Calculations on C10H18O4 in P21/c with r2SCAN+rVV10 yield a convex hull distance ΔE_hull of 78 meV per atom, a cohesive energy (E_coh) of 4.50 eV atom⁻¹ and a mass per unit volume of 1.34 g cm⁻³.

With HSE06, we obtain for high-pressure uranic oxide a formation energy from the elements of -3.24 eV atom⁻¹. When UO3 (δ, Pm-3m) is measured, the formation enthalpy is -1209 kJ/mol (298.15 K).